Simulation summary

Ba1 Si2 (P6/mmm, #191), uniaxial strain ∥ [11-20]: -1% by MACE-MPA-0 (machine-learned potential) => minimum optical phonon frequency ω_min at the Γ point (imaginary modes negative) -100.2 cm^-1
Ge4 Pt3 V1 Y2 (P-4m2, #115) by DFT-r2SCAN (remark: metallic, and in good metals electrons carry most of the heat) => Pugh ratio (K/G) 3.17, longitudinal speed of sound 4.41 km s⁻¹, speed of sound (transverse waves) 2.08 km s⁻¹, average acoustic velocity 2.34 km s⁻¹, θ_D 264 K, minimum lattice contribution to the thermal conductivity 0.68 W m-1 K-1
Ca1 Cu8 Sn3 (P3m1, #156) by DFT-r2SCAN => V_zz at the Ca nucleus -0.39 ×10²¹ V/m², EFG asymmetry (Ca) 0.00, magnitude of e²qQ/h at the Ca site 0.386 MHz, highest-frequency Ca NQR line 0.083 MHz
Cu1 S2 Tm1 (Pnma, #62), evaluated at temperature T = 300 K by DFT-r2SCAN => 50% quantile of the κ_L-weighted phonon frequency distribution 37 cm^-1, 90% quantile of the κ_L-weighted phonon frequency distribution 99 cm^-1
amorphous Ge26Se55.5S18.5 by r2SCAN+D3 (remark: a learned potential made the glass) => calculated band gap (tail states excluded) 1.91 eV
B2 In1 O6 Sc1 (R-3, #148), N dopant on an O site (N_O), growth conditions giving the lowest defect formation energy by r2SCAN with HSE06 band edges (remark: further charges may be stable) => formation energy ΔE_f with the Fermi level at the center of the bandgap 2.42 eV
Ba2Pt2Cu (Immm) by DFT-r2SCAN => unscreened Drude plasma energy 3.58 eV, lowest of the three principal unscreened plasma energies 2.18 eV, energy of the lowest-lying plasmon 8.50 eV, solar absorptance of an opaque sample 53 %, light transmittance τ_v of a 10 nm layer 40 %, energy width ΔE of the hyperbolic window 0.00 eV
Cu1 Ga4 Rh3 Sr2 (P-4m2, #115), neutral antisite Ga on the Rh sublattice (Ga_Rh) (5-fold site), supercell size: 30 atoms, reference: pure elements by vdW-DF3-opt1 (remark: doubtful: it includes the strain energy of another functional's geometry) => energy of formation 0.69 eV